DFT results

Within GGA-PBE, monoclinic Ge3Si (Cm) is found to have a unit cell volume (16 atoms) of 367.2 Å³ and a volume per atom of 22.95 Å³.
tetragonal ZrPd2 (I4/mmm) was studied in r²SCAN, where its unit-cell volume equals 103.0 Å³ and its number of formula units Z equals 2.